First-principles data

Formula & Symmetry & System & Theory & Remark & Result \\
\hline
quartz (silica) & P3221, No. 154 & complex of boron replacing silicon and gallium replacing silicon & HSE06 & the host may rearrange around B_Si–Ga_Si(0) & complex binding energy for EF at the VBM (energy cost of separating the pair) 0.93 eV; complex binding energy for neutral defects (energy cost of separating the pair) 1.34 eV \\
intermetallic HfZrSn & Pnma, No. 62 & - & MACE-MPA-0 (machine-learned potential) & - & volume per atom 22.2 Å3/atom \\
AgInSnS4 & Imma & at 300 K & r²SCAN & - & median free path of the heat carriers 58 nm; median group speed of heat-conducting phonon modes 2.2 km/s; median τ of heat-carrying phonons 19 ps \\
C7H12INO & P-1, No. 2 & - & r²SCAN+rVV10 & - & E(VB) − E(VB−1) 0.02 eV \\
C18H12N4 & P-1, No. 2 & - & r²SCAN+rVV10 & - & energy above the convex hull 289 meV/atom; energy of cohesion 5.35 eV atom⁻¹; volumetric mass density 1.33 g/cm^3 \\
intermetallic IrPt2Cu & Cmmm, No. 65 & 193Ir Mössbauer resonance & r²SCAN & - & iridium isomer shift referenced to metallic iridium -0.15 mm/s \\
intermetallic BaGaSn3 & I4mm, No. 107 & - & r²SCAN & - & absorptive part ε2 of the interband dielectric function averaged from 800 to 2500 nm 19 \\
C26H46Si2 & P-1 & - & r²SCAN+rVV10 & - & valence-band hole effective mass at an angle of 3° to c 3.3 m₀; hole eff. mass (24° from [1−10]) 22 m₀; hole eff. mass (19° from [110]) 47 m₀ \\
hafnium manganese silicide (Hf3Mn2Si4) & C2/m, No. 12 & - & r²SCAN & - & resistivity–mean free path product along the worst axis 40.4 ×10⁻¹⁶ Ω m² \\
Ce4AuN4Br3 & Amm2, No. 38 & - & HSE06 & - & theoretical band gap 2.10 eV \\
Ir(111)–N-terminated TaN(0001) (tungsten carbide type) interface & - & - & r²SCAN+rVV10 & this method failed its lab check & interfacial work of separation 2.85 J/m^2; work of adhesion Wad (at most 2γ_metal) 2.85 J/m^2; contact angle 91 deg \\
Li4Ca(BO3)2 & Pnnm, No. 58 & electron transport & r²SCAN with spin–orbit coupling & - & S (300 K, doping 1e+18 cm⁻³) -438 μV K⁻¹; S (300 K, doping 1e+19 cm⁻³) -245 μV K⁻¹; S (300 K, doping 1e+20 cm⁻³) -87 μV K⁻¹ \\